First-principles data

crystal; space group; system; method; remark; result
tetragonal SrAu3Ge; P4/nmm; -; r2SCAN; metallic, and in good metals electrons carry most of the heat; "electronic thermal conductivity κe at 300 K estimated using the Wiedemann-Franz law 13 W/mK; Pugh's ductility index (B/G) 3.45; longitudinal wave velocity 3.15 km s⁻¹; vt 1.44 km s⁻¹; Debye velocity 1.62 km s⁻¹; Debye characteristic temperature 172 K; minimum lattice thermal conductivity 0.43 W/mK"
tetragonal LaAg2Ga2; I4/mmm; -; r2SCAN; metallic, and in good metals electrons carry most of the heat; "electronic thermal conductivity κe at 300 K estimated using the Wiedemann-Franz law 39 W/mK; Pugh's ductility index (B/G) 2.46; longitudinal wave velocity 4.05 km s⁻¹; vt 2.08 km s⁻¹; Debye velocity 2.33 km s⁻¹; Debye characteristic temperature 251 K; minimum lattice thermal conductivity 0.60 W/mK"
hexagonal CaRh3Ga2; P6/mmm; -; r2SCAN; metallic, and in good metals electrons carry most of the heat; "electronic thermal conductivity κe at 300 K estimated using the Wiedemann-Franz law 38 W/mK; Pugh's ductility index (B/G) 2.12; longitudinal wave velocity 5.39 km s⁻¹; vt 2.90 km s⁻¹; Debye velocity 3.24 km s⁻¹; Debye characteristic temperature 374 K; minimum lattice thermal conductivity 0.94 W/mK"
Ta3B2; P4/mbm; at 300 K; r2SCAN; "metallic, and in good metals electrons carry most of the heat; the lattice part leaves out scattering by electrons, so may be too high"; "electronic thermal conductivity κe at 300 K estimated using the Wiedemann-Franz law 79 W/mK; phonon thermal conductivity along the a axis 140 W/mK; κL,b 140 W/mK; lattice part of the thermal conductivity along c 220 W/mK"